DFT results

Calculations on CrB2 (chromium diboride) [R-3m] (double counting: fixed, bands: r2scan, kelvin: 600) with r2SCAN+DMFT at 600 K with a fixed double counting yield a magnetic ions' share of the states at the poorer edge of the gap by DMFT, taken as 0 if there is no gap or a wide band sets it of 0.00 %.
With r2SCAN+DMFT at 600 K with a fixed double counting, we obtain for NdFe2Al [Pmma] (remark: 4f levels left out; 4f moments left out) a magnetic ions' share of the states at the poorer edge of the gap by DMFT, taken as 0 if there is no gap or a wide band sets it of 0.00 % and a mean lasting moment of the Fe atoms by DMFT of 1.35 μB.
With PBEsol+DMFT at 600 K with a fixed double counting, we obtain for triclinic Al11Mn4 (double counting: fixed, bands: pbesol, kelvin: 600) a magnetic ions' share of the states at the poorer edge of the gap by DMFT, taken as 0 if there is no gap or a wide band sets it of 0.00 %.
Calculations on AsMnNi [Pnma] with PBEsol+DMFT at 600 K with a fixed double counting yield a magnetic ions' share of the states at the poorer edge of the gap by DMFT, taken as 0 if there is no gap or a wide band sets it of 0.00 %.
Calculations on CsCl-type RuZr with r2SCAN+DMFT at 600 K with a fixed double counting yield a magnetic ions' share of the states at the poorer edge of the gap by DMFT, taken as 0 if there is no gap or a wide band sets it of 0.00 %.
With r2SCAN+DMFT at 600 K with a fixed double counting, we obtain for Mo2FeB2 [P4/mbm] (double counting: fixed, bands: r2scan, kelvin: 600) a magnetic ions' share of the states at the poorer edge of the gap by DMFT, taken as 0 if there is no gap or a wide band sets it of 0.00 %.
With PBEsol+DMFT at 600 K with a fixed double counting, we obtain for Ni5Pt7 [P4/mmm] (double counting: fixed, bands: pbesol, kelvin: 600) a magnetic ions' share of the states at the poorer edge of the gap by DMFT, taken as 0 if there is no gap or a wide band sets it of 0.00 %.
Calculations on Lu12Mo4Fe18CoAl [P-3m1] (double counting: fixed, bands: r2scan, kelvin: 600) with r2SCAN+DMFT at 600 K with a fixed double counting yield a magnetic ions' share of the states at the poorer edge of the gap by DMFT, taken as 0 if there is no gap or a wide band sets it of 0.00 %.
With PBEsol+DMFT at 600 K with a fixed double counting, we obtain for Ti4Mn5FeSi2 [P2/m] (double counting: fixed, bands: pbesol, kelvin: 600) a magnetic ions' share of the states at the poorer edge of the gap by DMFT, taken as 0 if there is no gap or a wide band sets it of 0.00 %.
Calculations on CaN2NaNi2 [P42/nnm] (double counting: fixed, bands: r2scan, kelvin: 600) with r2SCAN+DMFT at 600 K with a fixed double counting yield a magnetic ions' share of the states at the poorer edge of the gap by DMFT, taken as 0 if there is no gap or a wide band sets it of 0.00 %.
Calculations on Ga2Gd3Ni6 [Im-3m] (double counting: fixed, bands: pbesol, kelvin: 600) with PBEsol+DMFT at 600 K with a fixed double counting yield a magnetic ions' share of the states at the poorer edge of the gap by DMFT, taken as 0 if there is no gap or a wide band sets it of 0.00 %.
With r2SCAN+DMFT at 600 K with a fixed double counting, we obtain for Mn7Nb2Ta4 [R-3m] (double counting: fixed, bands: r2scan, kelvin: 600) a magnetic ions' share of the states at the poorer edge of the gap by DMFT, taken as 0 if there is no gap or a wide band sets it of 0.00 %.
With PBEsol+DMFT at 600 K with a fixed double counting, we obtain for C2MnNb2 [P-3m1] (double counting: fixed, bands: pbesol, kelvin: 600) a magnetic ions' share of the states at the poorer edge of the gap by DMFT, taken as 0 if there is no gap or a wide band sets it of 0.00 %.
With PBEsol+DMFT at 600 K with a fixed double counting, we obtain for H30Li6Mn5Nb4 [Imm2] a magnetic ions' share of the states at the poorer edge of the gap by DMFT, taken as 0 if there is no gap or a wide band sets it of 0.00 %.
With PBEsol+DMFT at 600 K with a fixed double counting, we obtain for Ge4Ti5 [Pnma] a magnetic ions' share of the states at the poorer edge of the gap by DMFT, taken as 0 if there is no gap or a wide band sets it of 0.00 %.
Calculations on FeRu [Pm-3m] (double counting: fixed, bands: pbesol, kelvin: 600) with PBEsol+DMFT at 600 K with a fixed double counting yield a magnetic ions' share of the states at the poorer edge of the gap by DMFT, taken as 0 if there is no gap or a wide band sets it of 0.00 % and a mean lasting moment of the Fe atoms by DMFT of 2.41 μB.
Calculations on Sr2NbO4 [I4/mmm] (u: 3.1, double counting: following, bands: pbesol, kelvin: 600) with PBEsol+DMFT at 600 K with U = 3.1 eV yield a magnetic ions' share of the states at the poorer edge of the gap by DMFT, taken as 0 if there is no gap or a wide band sets it of 0.00 %.
Calculations on Fe4YZr [F-43m] with r2SCAN+DMFT at 600 K with a fixed double counting yield a magnetic ions' share of the states at the poorer edge of the gap by DMFT, taken as 0 if there is no gap or a wide band sets it of 0.00 %.
With PBEsol+DMFT at 600 K with a fixed double counting, we obtain for Mn3Mo2Si [P63/mmc] (double counting: fixed, kelvin: 600) a magnetic ions' share of the states at the poorer edge of the gap by DMFT, taken as 0 if there is no gap or a wide band sets it of 0.00 %.
Calculations on Ta2WMn5Al [Imma] (double counting: fixed, bands: r2scan, kelvin: 600) with r2SCAN+DMFT at 600 K with a fixed double counting yield a magnetic ions' share of the states at the poorer edge of the gap by DMFT, taken as 0 if there is no gap or a wide band sets it of 0.00 %.
Calculations on La4Co4Tl [Cmc21] (double counting: fixed, bands: r2scan, kelvin: 600) with r2SCAN+DMFT at 600 K with a fixed double counting yield a magnetic ions' share of the states at the poorer edge of the gap by DMFT, taken as 0 if there is no gap or a wide band sets it of 0.00 %.
Calculations on VPd2 [Immm] (double counting: fixed, bands: r2scan, kelvin: 600) with r2SCAN+DMFT at 600 K with a fixed double counting yield a magnetic ions' share of the states at the poorer edge of the gap by DMFT, taken as 0 if there is no gap or a wide band sets it of 0.00 %.
With PBEsol+DMFT at 600 K with a fixed double counting, we obtain for Mn2Zr [P63/mmc] a magnetic ions' share of the states at the poorer edge of the gap by DMFT, taken as 0 if there is no gap or a wide band sets it of 0.00 %.
Calculations on Hf6CrMn3Ga2N2 [Imma] with r2SCAN+DMFT at 600 K with a fixed double counting yield a magnetic ions' share of the states at the poorer edge of the gap by DMFT, taken as 0 if there is no gap or a wide band sets it of 0.00 %.